We ran G0W0 with the Bethe-Salpeter equation (from r²SCAN) on monoclinic CaGe₄O₉ in C2, monoclinic and found that its calculated G0W0+BSE optical gap is 5.65 eV, its lowest direct exciton energy (G0W0+BSE) is 5.65 eV and its calculated exciton binding energy included in the optical gap is 0.46 eV.
We ran G0W0 with the Wannier-Mott model (from r²SCAN) on Cd2Sn2AsP3 in C2 (remark: with the binding by the Wannier-Mott model) and found that its calculated G0W0+BSE optical gap is 0.93 eV and its lowest direct exciton energy (G0W0+BSE) is 0.93 eV.
When pyrochlore Lu₂Sn₂O₇ is calculated with G0W0 with the Bethe-Salpeter equation (from r²SCAN), the calculated G0W0+BSE optical gap is 4.74 eV, the lowest direct exciton energy (G0W0+BSE) is 4.74 eV and the calculated exciton binding energy included in the optical gap is 0.26 eV.